Calculated properties

PBEsol run on HfZrFe₄ (P3̄m1) (remark: another spin order may be lower) finished: net moment per formula unit = 5.57 μB
r²SCAN+rVV10 run on Ta9IrSb2 (P-4m2) finished: magnetic moment = 0.00 μB/formula unit
HSE06+D3 run on palladium chloride (C2/c) finished: total magnetic moment = 0.00 μB/formula unit
PBEsol run on KMnC₃N₃ (Fm3̄m) (remark: another spin order may be lower) finished: net magnetic moment = 1.00 μB per formula unit
r2SCAN run on Ba₃Ir₄Zn₂ (C2/m) finished: total spin moment per formula unit = 1.03 μB
PBEsol run on Sc₁₀As₃Te₃ (P6̄2m) finished: magnetic moment = 0.00 μB/formula unit
r²SCAN+U run on NaLaCoWO₆ (P2₁) finished: magnetic moment = 0.00 μB/formula unit
PBE run on Ba₂LuBiO₆ (I4/m) finished: total magnetic moment = 0.00 μB per formula unit
LDA run on spinel magnesium chromite (remark: not the ground state) finished: total magnetic moment = 6.00 μB/formula unit
PBEsol run on BiTe₂ (P3̄m1) finished: net moment per formula unit = 0.00 μB
r2SCAN run on Ba2TiO4 (Fmm2) finished: total magnetic moment per formula unit = 0.00 μB
PBE run on Hf₂Nb₃ (R3̄m) finished: total magnetic moment = 0.00 μB per formula unit